Calculated properties

r2SCAN+rVV10 predicts that Cu2 Rb1 S4 V1 in Ama2, No. 40 has a lowest optic-mode frequency ω_opt,min of 50 1/cm, a highest optical phonon frequency for q → 0 including the nonanalytic term of 499 1/cm and a ν(Rb) for oscillation in unison with its own images of 68 1/cm.
r2SCAN+rVV10 predicts that α-MoO3·H2O has a lowest optic-mode frequency ω_opt,min of 59 1/cm and a highest optical phonon frequency for q → 0 including the nonanalytic term of 3655 1/cm.